Calculated properties

Within DFT-r2SCAN, La2ScNiRh2Sn3 (space group Amm2, orthorhombic) is found to have a distance to the convex hull of 71 meV per atom, a cohesive energy of 4.92 eV/atom, a total DOS at the Fermi energy of 0.58 per eV per atom, a bare Sommerfeld coefficient of 12.42 mJ/(mol K²), a crystallographic density Dx of 8.15 g/cm^3 and a DFT+SOC formation energy of -0.790 eV/atom.